Within HSE06, Y4GaInN6 (space group C2/m) is found to have a mean distance d_avg of the 6 nearest atoms from the In site of 2.396 angstrom.